Simulation summary

compound, symmetry, case, theory, remark, result
α-P₃N₅, "C2/c, No. 15", "N vacancy, 8f site, fractional coordinates 0.13, 0.36, 0.19", DD-RSH-CAM, further charges may be stable, charge-state transition level (+/0) referenced to the VBM 2.34 eV; charge-state transition level (+/0) under the CBM 4.08 eV; charge-state transition level (0/-) referenced to the VBM 3.26 eV; charge-state transition level (0/-) under the CBM 3.16 eV; charge-state transition level (-/2-) referenced to the VBM 5.26 eV; charge-state transition level (-/2-) under the CBM 1.16 eV
HfO₂, "Pca2₁, No. 29", complex formed by Si on the Hf site and Ti on the Hf site, HSE06, the host may rearrange around Si_Hf–Ti_Hf(+2), charge-state transition level (2+/+) referenced to the VBM 0.61 eV; charge-state transition level (2+/+) under the CBM 5.48 eV
C₁₆H₆O₈Pb₂, "C2/m, No. 12", "N on the O site, Wyckoff 8j, x = 0.2, y = 0.19, z = 0.79", r2SCAN+rVV10 with HSE06 band edges, -, charge-state transition level (0/-) referenced to the VBM 1.44 eV; charge-state transition level (0/-) under the CBM 1.81 eV
InAsSe₃, "Cmc2₁, No. 36", antisite Se on the In sublattice, DD-RSH-CAM, further charges may be stable, charge-state transition level (+/-) referenced to the VBM 0.68 eV; charge-state transition level (+/-) under the CBM 0.57 eV
ZnO, -, complex formed by Sn on the Zn site and Sn on the Zn site, PBE0, Sn_Zn–Sn_Zn(+4) may not be converged, charge-state transition level (4+/2+) referenced to the VBM 1.88 eV
moganite (SiO₂), -, Si self-interstitial, r2SCAN with HSE06 band edges, further charges may be stable, charge-state transition level (4+/2+) referenced to the VBM 1.41 eV; charge-state transition level (4+/2+) under the CBM 6.37 eV; charge-state transition level (2+/0) referenced to the VBM 4.08 eV; charge-state transition level (2+/0) under the CBM 3.70 eV; charge-state transition level (0/-) referenced to the VBM 5.39 eV; charge-state transition level (0/-) under the CBM 2.38 eV
BN, "F4̄3m, No. 216", complex formed by C on the B site and a B vacancy, PBE0, -, charge-state transition level (+/0) referenced to the VBM 1.51 eV; charge-state transition level (0/-) referenced to the VBM 2.66 eV; charge-state transition level (-/2-) referenced to the VBM 3.37 eV
CdI2-type NiO₂, -, vanadium on the Ni site, r2SCAN+rVV10 with HSE06 band edges, further charges may be stable, charge-state transition level (+/0) referenced to the VBM 1.61 eV; charge-state transition level (+/0) under the CBM 0.87 eV
beta-Si3N4, P63/m, vacancy of N next to interstitial H, HSE06, -, charge-state transition level (2-/3-) referenced to the VBM 5.67 eV; charge-state transition level (2-/3-) under the CBM 0.10 eV
bixbyite In₂O₃, -, O vacancy, HSE06, further charges may be stable, charge-state transition level (2+/+) referenced to the VBM 2.45 eV; charge-state transition level (2+/+) under the CBM 0.14 eV
Y(SeO₃)F, "P2₁/m, No. 11", "N on the O site, 2e (0.08, 0.25, 0.48)", HSE06, -, charge-state transition level (+/0) referenced to the VBM 2.05 eV; charge-state transition level (+/0) under the CBM 3.44 eV; charge-state transition level (0/-) referenced to the VBM 2.46 eV; charge-state transition level (0/-) under the CBM 3.04 eV
sulvanite (Cu₃VS₄), -, S self-interstitial, HSE06, -, charge-state transition level (+/0) referenced to the VBM 0.09 eV; charge-state transition level (+/0) under the CBM 1.95 eV; charge-state transition level (0/-) referenced to the VBM 1.25 eV; charge-state transition level (0/-) under the CBM 0.79 eV